First-principles data

Compound & Symmetry & Case & Method & Remark & Result \\
\hline
Ba2ZnCd3Ge4 & C222 & - & DFT (r2SCAN) & - & density of states within about 0.2 eV of the Fermi level 0.189 states/eV per atom \\
VTaO4 & I41md, No. 109 & - & r²SCAN+rVV10 & - & density 7.47 g/cm³; energy above competing phases -35 meV/atom; cohesive energy 7.10 eV/atom \\
RuNb5 & P4/mmm, No. 123 & - & hybrid DFT (HSE06) & - & density of states within about 0.2 eV of the Fermi level 0.616 states/eV per atom \\
NiRh4CuIn2 & P4/mmm & - & DFT (r2SCAN) & - & elastic constant (C11) 301 GPa; elastic constant (C12) 98.4 GPa; elastic constant (C13) 168 GPa; elastic constant (C33) 230 GPa; elastic constant (C44) 102 GPa; elastic constant (C66) 33.0 GPa \\
barium borophosphate & P3121, No. 152 & - & DFT (r2SCAN) & - & mean on site force constant (Ba) 101 N/m; mean on site force constant (B) 479 N/m; mean on site force constant (P) 1036 N/m; mean on site force constant (O) 370 N/m \\
LuAgCs2Br6 & Fm-3m, No. 225 & - & r²SCAN+rVV10 & - & electron effective mass 0.29 electron masses \\
Ni4Zr3Ge4 & Immm, No. 71 & - & DFT (r2SCAN) & - & volume 15.0 Å³ per atom \\
Al2Pd2Mg & P4/mbm, No. 127 & - & DFT (r2SCAN) & - & wavelength (dip in reflectance) 670 nm; reflectance (dip in reflectance) 51 % \\
TaHfSe & P4/nmm, No. 129 & - & r²SCAN+D4 & - & barrier to sliding 7.20 meV/Å²; barrier to sliding, at the harder gap if there are two 7.20 meV/Å² \\
Rh3Mg2P & R-3m, No. 166 & - & DFT (r2SCAN) & - & interband ε2 (0.5 eV) 55; interband ε2 (0.75 eV) 43; interband ε2 (1 eV) 32; interband ε2 (1.25 eV) 24; interband ε2 (1.5 eV) 23; interband ε2 (2 eV) 26 \\
LiYW2O8 & P2/c & (010) surface, ending in 4 O over Y, from the bulk band edges & DFT (r2SCAN) & - & surface ionization energy 7.82 eV \\
In4Ir2Y3 & P-6, No. 174 & - & DFT (r2SCAN) & metallic, and in good metals electrons carry most of the heat & bulk over shear modulus 2.25; longitudinal sound speed 4.06 km/s; transverse sound speed 2.15 km/s; mean sound speed 2.40 km/s; Debye temperature 253 K; minimum lattice thermal conductivity 0.58 W/(m K) \\
a-Ge0.26As0.17Sb0.13Se0.44 & - & - & r²SCAN+rVV10 & a learned potential made the glass & density 4.80 g/cm³ \\
(101) Ga3VNb4 surface & I4/mcm, No. 140 & 6.7 Å thin film & hybrid DFT (HSE06) & - & work function 3.82 eV \\
L12 SnPt3 & Pm-3m, No. 221 & (111) in-plane biaxial strain of -0.5% & hybrid DFT (HSE06) & without LO-TO splitting & highest zone-center phonon 179 cm⁻¹ \\
IrThSi3 & I4mm, No. 107 & - & DFT (r2SCAN) & - & superconducting gap 0.25 meV; gap spread 39 %; London penetration depth 65 nm; coherence length 290 nm; Sommerfeld coefficient with phonon enhancement 6.3 mJ/(K² mol of formula units); states of both spins at Fermi level 0.35 per eV per atom \\
Y3RuO6 & R-3 & - & DFT (r2SCAN) & - & mean on site force constant (Y) 230 N/m; mean on site force constant (Ru) 438 N/m; mean on site force constant (O) 180 N/m \\
Y2MgPt3Ga4 & P-4m2 & - & DFT (r2SCAN) & - & resistivity times mean free path along worst axis 38.6 ×10⁻¹⁶ Ω m² \\
AgWSbO6 & P-31c & at 600 K & DFT (r2SCAN) & - & cubic forces at classical thermal displacements percent of harmonic 21; four phonon percent of heat carrying phonons scattering 26; tunnelling percent of conductivity 34 \\
RhGaCoS4 & P4122, No. 91 & - & DFT (r2SCAN) & - & mean Bader charge (Co) 0.81 e; mean Bader charge (Ga) 1.19 e; mean Bader charge (Rh) 0.63 e; mean Bader charge (S) -0.66 e \\
SnBeP2 & I-42d, No. 122 & H interstitial (H_i), in the growth regime where the defect forms most readily & r²SCAN with HSE06 band edges & - & formation energy with Fermi level at valence band top (charge +1) 0.93 eV; formation energy with Fermi level at valence band top (charge 0) 2.41 eV; formation energy with Fermi level at valence band top (charge -1) 3.24 eV \\
BiAuBa2 & Fm-3m, No. 225 & - & hybrid DFT (HSE06) & - & density 7.725 g/cm³; mean distance to the nearest neighbour 3.622 Å; lattice constant a 8.365 Å; mean distance from the Bi site to its 8 nearest neighbours 3.622 Å \\
antifluorite dipotassium selenide & - & - & r²SCAN+rVV10 & - & isochoric specific heat at 298 K 0.465 J/(g K) \\
AlZn4Ti5 & P4/mmm, No. 123 & - & DFT (r2SCAN) & - & log moment slope with log volume 0.79; hydrostatic bulk modulus 116 GPa \\